Ba6Ag5Au (space group #65) | r2SCAN | average QTAIM atomic volume of Ba: 29.6 Å3 | average QTAIM atomic volume of Ag: 37.1 Å3 | average QTAIM atomic volume of Au: 39.0 Å3
PbReO4F (space group #12) | r2SCAN+rVV10 | average QTAIM atomic volume of Pb: 21.4 Å3 | average QTAIM atomic volume of Re: 12.1 Å3 | average QTAIM atomic volume of O: 18.5 Å3 | average QTAIM atomic volume of F: 17.6 Å3
Pd5Au6Zn (space group #71) | r2SCAN | average QTAIM atomic volume of Pd: 15.3 Å3 | average QTAIM atomic volume of Au: 17.5 Å3 | average QTAIM atomic volume of Zn: 11.2 Å3
gadolinium oxynitrate (space group #39) | r2SCAN+rVV10 | average QTAIM atomic volume of Gd: 14.7 Å3 | average QTAIM atomic volume of N: 5.5 Å3 | average QTAIM atomic volume of O: 13.4 Å3
PtCu5Au2 (space group #139) | r2SCAN | average QTAIM atomic volume of Pt: 18.2 Å3 | average QTAIM atomic volume of Cu: 11.1 Å3 | average QTAIM atomic volume of Au: 17.4 Å3
Sc2HfNbN4 (space group #10) | r2SCAN | average QTAIM atomic volume of Sc: 8.7 Å3 | average QTAIM atomic volume of Hf: 10.6 Å3 | average QTAIM atomic volume of Nb: 11.6 Å3 | average QTAIM atomic volume of N: 12.5 Å3
PbSiTe3 (space group #12) | r2SCAN+rVV10 | average QTAIM atomic volume of Pb: 32.6 Å3 | average QTAIM atomic volume of Si: 15.9 Å3 | average QTAIM atomic volume of Te: 40.9 Å3
Ca2Fe9O13 (space group #12) | r2SCAN+U | average QTAIM atomic volume of Ca: 11.0 Å3 | average QTAIM atomic volume of Fe: 8.6 Å3 | average QTAIM atomic volume of O: 12.1 Å3
2H-moly disulfide | r2SCAN+rVV10 | average QTAIM atomic volume of Mo: 12.4 Å3 | average QTAIM atomic volume of S: 20.9 Å3
NaBi3O2(PO4)2 (space group P1) | r2SCAN | average QTAIM atomic volume of Na: 8.8 Å3 | average QTAIM atomic volume of Bi: 18.9 Å3 | average QTAIM atomic volume of P: 2.8 Å3 | average QTAIM atomic volume of O: 15.4 Å3
RbRhPuS3 (space group #11) | r2SCAN+rVV10 | average QTAIM atomic volume of Rb: 27.1 Å3 | average QTAIM atomic volume of Rh: 17.7 Å3 | average QTAIM atomic volume of Pu: 19.3 Å3 | average QTAIM atomic volume of S: 28.9 Å3
Cs3SrCd2Cl9 (space group P-3m1) | r2SCAN+rVV10 | average QTAIM atomic volume of Cs: 38.9 Å3 | average QTAIM atomic volume of Sr: 17.6 Å3 | average QTAIM atomic volume of Cd: 15.4 Å3 | average QTAIM atomic volume of Cl: 32.5 Å3